DFT results

| Formula | Symmetry | System | Theory | Remark | Result |
|---|---|---|---|---|---|
| Pt3Ag2Cu | P-3m1 | -1% uniaxial strain along [11-20] | PET-MAD-S 1.6 (machine-learned potential) | without LO-TO splitting | highest zone-center phonon 236 cm-1 |
| MnCrF<sub>4</sub> (010) surface | P2<sub>1</sub>/c | outermost layer F, subsurface F and MnCr, from the bulk band edges | HSE06 hybrid DFT | - | surface electron affinity 2.37 eV |
| Pm-3m RuAl(100) on Pn-3m SiC2N4(100) | - | - | r2SCAN+rVV10 with HSE06 band edges | this method failed a lab check: a barrier's change between two metals on one substrate | electron barrier 3.01 eV; hole barrier 2.56 eV |
| Nd<sub>3</sub>CuGeS<sub>7</sub> | P6<sub>3</sub> | temperature: 600 K | r2SCAN meta-GGA | - | frequency below which heat is carried in 100 nm grains (50%) 43 cm-1; frequency below which heat is carried in 100 nm grains (90%) 95 cm-1 |
| TiWMoCr | F-43m | - | r2SCAN meta-GGA | - | calculated band gap with spin-orbit coupling 0.00 eV |
| BiAsSe3 | P21/m | electrons | HSE06+SOC | - | Seebeck coefficient at 900 K (doping 1e+19 per cm³) -98 μV/K; Seebeck coefficient at 900 K (doping 1e+20 per cm³) -208 μV/K; Seebeck coefficient at 900 K (doping 1e+21 per cm³) -70 μV/K |
| YHf4Rh5 | P4/mmm | - | r2SCAN meta-GGA | - | colour CIELAB (L*) 71; colour CIELAB (a*) 2; colour CIELAB (b*) 11; colour CIELAB (C*) 11 |
| MgCu<sub>2</sub>(100) [Fd-3m]/Ba<sub>4</sub>Sb<sub>2</sub>O(001) [I4/mmm] junction | - | - | r2SCAN+rVV10 | this method failed a lab check: work of separation | work of separation 1.08 J/m² |
| La<sub>4</sub>BiPS<sub>2</sub> | P2/m | - | r2SCAN+rVV10 | - | shear modulus 41.1 GPa; Young's modulus 104 GPa; Poisson ratio 0.26; density 6.25 g/cm³; hydrostatic bulk modulus 73.2 GPa; universal anisotropy index 1.4 |
| CaAlSiO<sub>4</sub>F | C2/c | substitutional cobalt impurity at the aluminum site (Co<sub>Al</sub>) | r2SCAN with HSE06 band edges | further charges may be stable | unpaired electrons (charge +1) 1; unpaired electrons (charge 0) 0.00; unpaired electrons (charge -1) 3; unpaired electrons (charge -2) 2 |
| ordered Ba<sub>0.75</sub>Sr<sub>0.25</sub>Au | Im-3m | - | r2SCAN meta-GGA | - | wavelength (dip in reflectance) 430 nm; reflectance (dip in reflectance) 11 % |
| glassy As<sub>0.4</sub>Se<sub>0.35</sub>Ge<sub>0.25</sub> | - | - | r2SCAN meta-GGA | a learned potential made the glass | static dielectric constant 13.158 |